At the GFN1-xTB (tight binding) level, Ge3Si in P-4m2 shows a cell volume (4 atoms) of 94.89 Å³.